formula	space group	theory	product λ⟨ω²⟩ of EPC constant and mean square phonon frequency in r2SCAN, with any SOC correction [meV²]	logarithmic average phonon frequency ω_log in r2SCAN, including any spin-orbit correction [meV]
CaRuSi	P4/nmm, no. 129	DFT (r2SCAN)	133	19.6
SrNi₃Ga₂	P6/mmm, no. 191	DFT (r2SCAN)	57	14.2
Y2HfN3	Immm	Eliashberg theory (on r2SCAN's linear response, with PBEsol's spin-orbit correction)	727	32.7